First-principles data

r2SCAN+rVV10 predicts that Pt3SnS8 in C2/m (+1.2% (100) biaxial strain) has a maximum first-shell bond length around platinum of 2.410 Å and a (100) out-of-plane strain of -2.057 %.
DFT (r2SCAN) predicts that the (10-10) surface plane of AlAuSc in P-62c (Sc-terminated, with Sc and 2 Au beneath) has a vacuum work function of 3.7 eV.